[r2SCAN meta-GGA] hexagonal Sc₃CoSn (#194): absolute value of the spin moment μS at the Co site (SOC included) = 0.23 μB
[r2SCAN+rVV10] monoclinic PuSbI₆ (#5): absolute value of the spin moment μS at the Pu site (SOC included) = 4.76 μB, net spin moment with SOC = 4.87 μB per formula unit
[r2SCAN meta-GGA] Ta4VMn5 (P4/mmm): absolute value of the spin moment μS at the V site (SOC included) = 1.88 μB, net spin moment with SOC = 1.61 μB per formula unit
[r2SCAN meta-GGA] FeRh2Ir (I4/mmm): absolute value of the spin moment μS at the Fe site (SOC included) = 3.28 μB
[r2SCAN meta-GGA] Hf6CoIr5 (P2/m): absolute value of the spin moment μS at the Co site (SOC included) = 1.65 μB
[r2SCAN+U] monoclinic PbNi(SO₄)₂ (#12): absolute value of the spin moment μS at the Ni site (SOC included) = 1.74 μB
[r2SCAN meta-GGA] orthorhombic Mg₁₄VSn (#38): absolute value of the spin moment μS at the V site (SOC included) = 3.00 μB
[r2SCAN meta-GGA] monoclinic Ca₂YbSbO₆ (#7): absolute value of the spin moment μS at the Yb site (SOC included) = 0.85 μB, net spin moment with SOC = 0.92 μB per formula unit
[r2SCAN meta-GGA] monoclinic MnSn₃S₆ (#11): absolute value of the spin moment μS at the Mn site (SOC included) = 4.20 μB
[r2SCAN+U] TaVO4 (Cmmm): absolute value of the spin moment μS at the V site (SOC included) = 1.54 μB
[r2SCAN+U] monoclinic RaMn₂O₄ (#11): absolute value of the spin moment μS at the Mn site (SOC included) = 3.30 μB
[r2SCAN+rVV10] monoclinic Ba₆TlSb₂I₃ (#12): absolute value of the spin moment μS at the Tl site (SOC included) = 0.40 μB
[r2SCAN+U] SrUO3 (Pnma): absolute value of the spin moment μS at the U site (SOC included) = 1.56 μB, net spin moment with SOC = 1.90 μB per formula unit
[r2SCAN meta-GGA] monoclinic Y₂Fe₂Sn₂C (#12): absolute value of the spin moment μS at the Fe site (SOC included) = 2.44 μB
[r2SCAN meta-GGA] orthorhombic YCoSn (#62): absolute value of the spin moment μS at the Co site (SOC included) = 1.63 μB
[r2SCAN+U] rhombohedral Rb₂Mg₃NpF₁₂ (#166): absolute value of the spin moment μS at the Np site (SOC included) = 2.51 μB, net spin moment with SOC = 2.86 μB per formula unit
[r2SCAN+rVV10] RbNpAu2Sb2 (P-3m1): absolute value of the spin moment μS at the Np site (SOC included) = 3.70 μB, net spin moment with SOC = 3.92 μB per formula unit
[r2SCAN+rVV10] monoclinic EuGdAgTe₃ (#11): absolute value of the spin moment μS at the Eu site (SOC included) = 6.85 μB, absolute value of the spin moment μS at the Gd site (SOC included) = 7.01 μB, net spin moment with SOC = 13.95 μB per formula unit
[r2SCAN+rVV10] monoclinic In₃PaBr₇ (#8): absolute value of the spin moment μS at the Pa site (SOC included) = 0.88 μB, net spin moment with SOC = 0.93 μB per formula unit
[r2SCAN meta-GGA] rhombohedral Rb₂PuTa₃O₁₂ (#166): absolute value of the spin moment μS at the Pu site (SOC included) = 1.08 μB
[r2SCAN meta-GGA] orthorhombic RhPtGa (#62): absolute value of the spin moment μS at the Rh site (SOC included) = 0.22 μB, net spin moment with SOC = 0.27 μB per formula unit
[r2SCAN meta-GGA] monoclinic VAu (#12): absolute value of the spin moment μS at the V site (SOC included) = 1.32 μB
[r2SCAN+U] orthorhombic RbBa₂NpO₅ (#71): absolute value of the spin moment μS at the Np site (SOC included) = 1.72 μB
[r2SCAN+U] tetragonal Rb₂TlMn₂F₇ (#139): absolute value of the spin moment μS at the Mn site (SOC included) = 4.24 μB